{"formula": "CdGaSbS", "sg": "R3m, No. 160", "case": "(11-20) facet, outermost layer CdGaSbS, subsurface CdGaSbS, from the bulk band edges", "xc": "r²SCAN+rVV10", "E_vac − E_VBM [eV]": 4.87}
{"formula": "Sc3Co8Ni12P6", "sg": "Fm-3m", "xc": "r²SCAN", "maximum local moment m_max [μ_B]": 0.69, "μ0M [T]": 0.18, "modulus of the electron spin polarization P(EF) [%]": 58, "FM stabilisation energy against the most favourable competing order [meV per magnetic atom]": 12}
{"formula": "amorphous Sb28Si27Se35Te10", "xc": "r²SCAN+rVV10", "remark": "a learned potential made the glass", "harmonic heat capacity at 100 K [J/(g K)]": 0.194, "harmonic heat capacity at 150 K [J/(g K)]": 0.233, "harmonic heat capacity at 200 K [J/(g K)]": 0.256, "harmonic heat capacity at 250 K [J/(g K)]": 0.270, "harmonic heat capacity at room temperature [J/(g K)]": 0.279, "harmonic heat capacity at 400 K [J/(g K)]": 0.289}
{"formula": "Zn2InSb2", "sg": "P-3m1, No. 164", "case": "(10-11) facet, 13.4 Å thick film", "xc": "r²SCAN+SOC", "electronic density of states near the Fermi level (within about 0.2 eV) [states/eV per atom]": 0.352}
{"formula": "MgZrAgSn", "sg": "Pmmm, No. 47", "xc": "r²SCAN", "volume-normalized absorption cross section of a small nanosphere in water (400–700 nm) [μm²/μm³]": 15, "volume-normalized absorption cross section of a small nanosphere in water (700–1350 nm) [μm²/μm³]": 6.0}
{"formula": "Ni9Sn", "sg": "P4/m, No. 83", "xc": "r²SCAN", "ρ_calc [g cm⁻³]": 9.46, "energy relative to the most stable decomposition products [meV/atom]": 54, "cohesive energy Ec [eV atom⁻¹]": 4.51, "density of states at the Fermi energy [per eV per atom]": 1.30}
{"formula": "Mg5Zn2Sn", "sg": "I4/mcm", "xc": "r²SCAN", "shortest Zn–Zn distance [Å]": 2.49, "Mg–Zn nearest-neighbor distance [Å]": 2.78, "Mg–Sn nearest-neighbor distance [Å]": 3.00}
{"formula": "CaNi6Si4", "sg": "P-6m2, No. 187", "xc": "r²SCAN", "ρ_calc [g cm⁻³]": 6.11, "energy relative to the most stable decomposition products [meV/atom]": 3, "cohesive energy Ec [eV atom⁻¹]": 5.01, "density of states at the Fermi energy [per eV per atom]": 0.45}
{"formula": "Na2PtH4", "sg": "I4/mmm, No. 139", "case": "electron transport", "xc": "HSE06 + spin-orbit coupling", "S (900 K, doping 1e+18 cm⁻³) [μV/K]": -559, "S (900 K, doping 1e+19 cm⁻³) [μV/K]": -362, "S (900 K, doping 1e+20 cm⁻³) [μV/K]": -176}
{"formula": "amorphous Se0.53Ge0.28Ga0.19", "xc": "r²SCAN+rVV10", "remark": "a learned potential made the glass", "mean Born effective charge of gallium [e]": 2.52, "mean Born effective charge of germanium [e]": 1.93, "mean Born effective charge of selenium [e]": -1.94}
{"formula": "tetragonal PTO", "case": "rhenium incorporated on the lead sublattice, 1 out of 8", "xc": "optB88-vdW", "total spin moment per cell [μ_B]": 2.999, "largest local spin magnetic moment μ_spin [μ_B]": 2.029}
{"formula": "La5Cu2Zn", "sg": "I4/mcm, No. 140", "xc": "r²SCAN", "(ρλ)_max (worst transport axis) [×10⁻¹⁶ Ω m²]": 25.5, "current spin polarization [%]": -10}